[r²SCAN] ordered SrMg₀.₇₅Zn₀.₂₅ (P4/mmm, #123): bulk elastic modulus = 22 GPa